First-principles data

Ta2Nb10RhAu3 (Pmmm) was studied in r2SCAN, where its plasma energy ħω_p equals 2.63 eV, its root-mean-square Fermi velocity equals 1.82 ×10⁵ m/s, its interconnect figure of merit ρλ equals 15.1 ×10⁻¹⁶ Ω m², its lowest free-carrier plasma energy equals 2.51 eV, its max. plasma freq. equals 2.69 eV and its product of bulk resistivity and mean free path (ρ0λ) along the optimal axis equals 14.4 ×10⁻¹⁶ Ω m².
BaNi5P2 (Immm) was studied in r2SCAN, where its mean atoms-in-molecules (AIM) charge on Ba equals 1.19 e, its mean atoms-in-molecules (AIM) charge on Ni equals 0.01 e and its mean atoms-in-molecules (AIM) charge on P equals -0.61 e.
Cl₆Rb₃Ti (#2) was studied in r²SCAN+U+rVV10 shifted to the HSE06 gap, where its static refractive index n(0) equals 1.66, its electronic contribution to the dielectric constant equals 2.75, its refractive index at 589 nm equals 1.69, its Δn (long-wavelength limit) equals 0.026, its birefringence at 589 nm equals 0.032 and its V-number equals 32.
Sc2NbCu (P4/mmm) was studied in r2SCAN, where its 400–700 nm absorption cross section per volume of a sphere in water in the small-particle limit equals 18 μm²/μm³ and its 700–1350 nm absorption cross section per volume of a sphere in water in the small-particle limit equals 4.8 μm²/μm³.
Al₃Cu₂RhSc₃ (#189) was studied in r2SCAN, where its volume per atom equals 16.9 Å^3/atom.
Positive charge carriers (holes) in CN₂O₂Tm₂ (#164) was studied in HSE06, where its thermoelectric power (TEP) at 600 K with doping of 1e+18 per cubic centimetre equals 780 μV/K, its thermoelectric power (TEP) at 600 K with doping of 1e+19 per cubic centimetre equals 582 μV/K, its thermoelectric power (TEP) at 600 K with doping of 1e+20 per cubic centimetre equals 384 μV/K and its thermoelectric power (TEP) at 600 K with doping of 1e+21 per cubic centimetre equals 187 μV/K.
Within r²SCAN with HSE06 band edges, the S_O defect in H₃NO₆Sr₂ (#189) (site 3f at 0.81 0 0, in equilibrium with the phases into which the crystal would decompose) (remark: further charges may be stable) is found to have a ΔEf(q = +2) with the Fermi energy at the VBM of 5.52 eV, a ΔEf(q = +1) with the Fermi energy at the VBM of 7.41 eV and a ΔEf(q = 0) with the Fermi energy at the VBM of 8.61 eV.
Br₆KNa₂U (#146) was studied in r²SCAN+U, where its electron occupation of the 3p subshell per potassium atom equals 6.0, its occupied K 3p band centre relative to the VBM equals -13.97 eV, its electron occupation of the 6d subshell per uranium atom equals 1.7, its electron occupation of the 5f subshell per uranium atom equals 3.2, its occupied U 5f band centre relative to the VBM equals -0.07 eV and its electron occupation of the 4p subshell per bromine atom equals 5.5.
MgSe₇Y₄ (#8) was studied in HSE06 + SOC, where its intrinsic electrical conductivity divided by the relaxation time at 600 K equals 1.3e-05 ×10¹⁸ per Ω m s and its intrinsic electrical conductivity divided by the relaxation time at 900 K equals 0.0016 ×10¹⁸ per Ω m s.
C12H8CoN10 (C2/m) was studied in r²SCAN+rVV10, where its net spin moment equals 0.03 μB per atom.
C₁₄H₁₀CdN₆O₆ (#15) was studied in r²SCAN+rVV10, where its E_hull equals 427 meV atom⁻¹, its energy of cohesion equals 4.95 eV atom⁻¹ and its D_calc equals 1.97 g/cm^3.
CeCsMnTe₃ (#63) was studied in r²SCAN+rVV10, where its net spin moment equals 0.00 μB per atom.
Within r2SCAN, Ca(OH)2 (P21/c) is found to have a dNN(O–H) of 0.97 angstrom and a dNN(Ca–O) of 2.35 angstrom.
V on Y's site in YB3O6 (Ibam) was studied in HSE06, where its (+/0) thermodynamic transition level above the valence band edge equals 0.83 eV, its (+/0) thermodynamic transition level below the conduction band edge equals 6.10 eV, its (0/-) thermodynamic transition level above the valence band edge equals 3.33 eV and its (0/-) thermodynamic transition level below the conduction band edge equals 3.60 eV.
The Tiᵢ defect in BaO₁₁Ti₅ (#14) was studied in r²SCAN with HSE06 band edges (remark: further charges may be stable), where its (4+/3+) thermodynamic transition level above the valence band edge equals 3.37 eV, its (4+/3+) thermodynamic transition level below the conduction band edge equals 0.92 eV, its (3+/+) thermodynamic transition level above the valence band edge equals 3.69 eV, its (+/0) thermodynamic transition level above the valence band edge equals 3.76 eV and its (+/0) thermodynamic transition level below the conduction band edge equals 0.53 eV.
C₆CaMgN₆O₆Sr (#146) was studied in HISS, where its compression modulus equals 74 GPa.
Within r2SCAN, MgZnO2 (Pna21) is found to have a volume per atom of 11.8 Å^3/atom.
Ca₅Cl₁₂Mn (#12) was studied in r²SCAN+U+rVV10 shifted to the HSE06 gap, where its direct-transition absorption onset at α = 1 × 10⁴ cm⁻¹ equals 6.60 eV, its calculated excess of the optical onset over the energy gap equals 0.87 eV, its direct-transition absorption onset at α = 10 × 10⁴ cm⁻¹ equals 7.02 eV, its direct optical absorption coefficient α at λ = 589 nm equals 0.00 per μm and its ideal PCE at 0.5 μm absorber thickness (direct transitions only) equals 0.0 %.
Within r2SCAN, Ag₅Sb (#189) is found to have a real part of the dielectric function at 633 nm of -6.6 and an imaginary part of the dielectric function at 633 nm of 26.
AgBaGa₂Sn (#44) was studied in r2SCAN, where its CIELAB lightness equals 78, its CIELAB red-green coordinate a* equals 3, its CIELAB b* (+ yellow, − blue) equals -1 and its metric chroma C*ab equals 3.
Within r²SCAN+rVV10, RuAl(110) on MoO2(100) (tugarinovite structure) (remark: this method failed its lab check) is found to have a reversible work per unit area to separate the interface into two free surfaces of 2.01 J/m^2, a Wad (capped at 2γ_metal) of 2.01 J/m^2 and an equilibrium wetting angle θeq of 105 °.
BaGa₄IrPd₂ (#166) was studied in r2SCAN, where its ρλ product along the least favorable axis equals 35.5 ×10⁻¹⁶ Ω m².
Mg3Pt2ZnSi2 (P3m1) was studied in rVV10, where its volume per atom equals 17.0 Å^3/atom.
Within r2SCAN, Ba₃O₇RuZr (#107) is found to have a volume per atom of 15.3 Å^3/atom.